Simulation summary

r2SCAN+U predicts that Sr3NiIrO6 [R-3c] (remark: may be too low, without LO-TO splitting) has a highest phonon frequency of 655 cm-1. r2SCAN+rVV10 gives Rb2BaUSe4 [P2/m, No. 10] a mean Bader charge (Rb) of 0.79 e, a mean Bader charge (Ba) of 1.42 e, a mean Bader charge (U) of 2.01 e and a mean Bader charge (Se) of -1.25 e. LC-ωPBE predicts that the point defect O(i)^{0} in rubidium copper trichloride [I4/mmm, No. 139] (30-atom cell) has a net spin moment of the cell of 0.000 μB and a largest spin moment on one atom of 0.621 μB. r2SCAN+rVV10 gives Na2PaCl6 [P42/mnm, No. 136] a magnetic moment of 0.1 μB per atom. r²SCAN gives WMo [P4/nmm, No. 129] a permittivity at 633 nm (ε1) of 2.9 and a permittivity at 633 nm (ε2) of 31. r2SCAN+rVV10 gives CeAcUS6 [P-31c, No. 163] a field gradient Vzz (Ac) of 6.82 ×10²¹ V/m², a field gradient's asymmetry (Ac) of 0.00, a field gradient Vzz (S) of 0.29 ×10²¹ V/m², a field gradient's asymmetry (S) of 0.57, a quadrupole coupling size (S) of 0.493 MHz and a highest NQR line (S) of 0.259 MHz. r²SCAN predicts that Na4Ga3Si3O12Br sodalite has a mean phonon frequency (Na) of 188 cm-1, a mean phonon frequency (Ga) of 259 cm-1, a mean phonon frequency (Si) of 595 cm-1, a mean phonon frequency (O) of 501 cm-1 and a mean phonon frequency (Br) of 77 cm-1. PBEsol gives magnesium metastannate [R32, No. 155] a volume of 11 Å³ per atom. r2SCAN+rVV10 gives Cu9In11Se20 [I-4] a density-of-states mass of the electrons of 2.67 mₑ, a density-of-states mass of the holes of 2.90 mₑ, an electrons' least distance to the next band, among the states near their edge of 0.23 eV, an electron mass in the lightest direction of 0.98 mₑ, an electron mass in the heaviest direction of 1.08 mₑ and a distance from the electrons' edge to the other spin's of 0.00 eV. r2SCAN+rVV10 predicts that non-crystalline silicon-arsenic-tellurium (27 at.% Si, 20 at.% As and 53 at.% Te) (remark: a learned potential made the glass) has a density of 4.53 g/cm³. r2SCAN+SOC gives BiAs2S4 [P1, No. 1] (remark: The undoped crystal's own electrons and holes change the coefficient by 10 μV/K or more up to 10¹⁸ per cm³ at 900 K, and the second set's often at heavier doping and lower temperature too. Those values hang on the gap, and on giving electrons and holes the same relaxation time. r2SCAN usually makes a gap too narrow. HSE06 gives these bands a gap of 1.36 eV) a undoped conductivity over relaxation time (600 K) of 0.00035 ×10¹⁸ per Ω m s and a undoped conductivity over relaxation time (900 K) of 0.015 ×10¹⁸ per Ω m s. r2SCAN+rVV10 gives RbTbSe2 [R-3m, No. 166] (at 300 K) a lattice thermal conductivity of 3.4 W/(m K), an isotopically pure lattice thermal conductivity of 3.4 W/(m K), a lattice thermal conductivity in 100 nm grains of 2.6 W/(m K), a lattice thermal diffusivity of 2.6 mm²/s, an isochoric heat capacity of 1.33 MJ/(m³ K) and a heat capacity weighted anharmonic linewidth percent of frequency of 1.2. SevenNet-0 (machine-learned potential) gives WSTe [F-43m] a longitudinal speed of sound in a polycrystal of 2.460 km/s, a transverse speed of sound in a polycrystal of 1.152 km/s and an elastic Debye temperature of 134.6 K. PBEsol gives Mg4La4ZnCd3In4 [P-43m, No. 215] a formation energy of -0.4 eV per atom. r²SCAN predicts that Ti3Fe2Pd [P4/mmm, No. 123] has a lattice constant a of 2.891 Å, a lattice constant c of 9.807 Å, a density of 7.327 g/cm³, a mean distance to the nearest neighbour of 2.576 Å, a shortest distance from Pd to its first shell of neighbours of 2.797 Å and a longest distance from Pd to its first shell of neighbours of 2.891 Å. r²SCAN predicts that BaCu(CO3)2 [P-1, No. 2] has an electron density of states mass of 16 m_e, an effective density of conduction states at 300 K of 1.6e+21 per cm³, a distance to the next conduction band of its spin of 3.02 eV, a hole mass of 3.6 m_e, a hole density of states mass of 4.3 m_e and an effective density of valence states at 300 K of 2.3e+20 per cm³.